Simulation summary

Formula & Symmetry & System & Method & Remark & Energy of H2O's fragments side by side in r2SCAN [eV] \\
\hline
Mn2FeN3 & P63/mmc & (0001) surface & r²SCAN & on (0001), O next to Mn, H to N & -0.81 \\